[PBEsol] NaTlSe2S (space group Cm): unit cell volume (10 atoms) = 264.1 Å³
[r²SCAN] FeSi4P4 (space group P1): cell volume V = 143.2 Å³, number of atoms in the cell = 9
[rev-vdW-DF2] Cs2NaSbF6 (space group Fm-3m): cell volume V = 757.6 Å³, number of atoms in the cell = 40, volume per atom = 18.94 Å³
[EAM (force field)] intermetallic TaWCo3Ni3 (space group Amm2): unit cell volume (Z = 2) = 194.3 Å³, volume per atom = 12.14 Å³
[r2SCAN+SOC] intermetallic Zr2AuZn (space group P4/mmm): unit cell volume (4 atoms) = 75.79 Å³
[r²SCAN] ScNi2Si3 (scandium nickel silicide) (space group I4/mmm): unit cell volume = 336.7 Å³, number of atoms in the cell = 24
[r²SCAN] Sr4CaAu2O8 (strontium calcium gold oxide) (space group I4/mmm): cell volume = 438.9 Å³, number of formula units Z = 2
[r2SCAN+rVV10] LiBeN (lithium beryllium nitride) (space group P-6m2): cell volume V (3 atoms) = 34.23 Å³, volume per atom = 11.41 Å³
[r²SCAN] intermetallic PtCdIn (space group P4/nmm): volume of the conventional unit cell = 130.8 Å³, number of formula units Z = 2, volume per atom = 21.79 Å³
[PBE] Ga3Al4P4As3 (space group R3m): unit cell volume (hexagonal axes, Z = 3) = 924.1 Å³
[AM05] ThCr2Si2-type BaRh2As2 (space group I4/mmm): unit cell volume (10 atoms) = 206.6 Å³, volume per atom = 20.66 Å³
[PET-OMat-S (machine-learned potential)] Ta2NbVC3 (tantalum niobium vanadium carbide) (space group Cm): unit cell volume (14 atoms) = 169.4 Å³
[r2SCAN+rVV10] RbNaO (rubidium sodium oxide) (space group P4/nmm): conventional cell volume (Z = 2) = 104.4 Å³
[MACE-MPA-0 (machine-learned potential)] HfTa2Zr3GaBi2 (space group Amm2): conventional cell volume (Z = 2) = 382.8 Å³, volume per atom = 21.27 Å³
[r²SCAN] Rb2Cu3O4 (rubidium copper oxide) (space group R-3m): volume of the unit cell (hexagonal axes, Z = 3) = 447.4 Å³
[r²SCAN] Sc2Co3Sn2 (space group Cm): unit cell volume = 227.6 Å³, number of atoms in the cell = 14, volume per atom = 16.26 Å³